delafossite PdCoO2
functional: PET-OMat-S (machine-learned potential)
volume of the unit cell (hexagonal axes, 12 atoms): 126.1 Å³

rhombohedral PdSnS2 (space group R-3m)
functional: HSE
volume of the unit cell (hexagonal axes): 220.7 Å³
number of formula units Z: 3
volume per atom: 18.39 Å³

1T-TaS2
functional: PBE+D3(BJ)
volume of the unit cell (3 atoms): 55.43 Å³

orthorhombic Li3Y3Pd2PtSi3 (space group Imm2)
functional: PET-OMAD-S (machine-learned potential)
volume of the unit cell: 393.0 Å³
number of atoms in the cell: 24
volume per atom: 16.38 Å³

C3Sb5As (space group P-1)
functional: r2SCAN+rVV10
volume of the unit cell: 1653 Å³
number of atoms in the cell: 72
volume per atom: 22.96 Å³

rhombohedral ZnScInSnO6 (space group R3)
functional: r²SCAN
volume of the unit cell (hexagonal axes): 353.1 Å³
number of formula units Z: 3
volume per atom: 11.77 Å³

orthorhombic LaAgPt2Zn2 (space group Cccm)
functional: vdW-DF3-opt1
volume of the unit cell: 437.2 Å³
number of atoms in the cell: 24

KAl3(SO4)2(OH)6 (space group R-3m)
functional: GGA-PBEsol
volume of the unit cell (hexagonal axes): 726.2 Å³
number of atoms in the cell: 78
volume per atom: 9.310 Å³